Computed values

Crystal & Symmetry & Theory & Calculated excess of the least direct gap over the band gap by G0W0, before the exciton [eV] \\
\hline
RbSnCl3 & Pnma & G₀W₀@r²SCAN & 0.00 \\
K2(H2SO4)(HSO4)2 & Fdd2 & G₀W₀@r²SCAN & 0.00 \\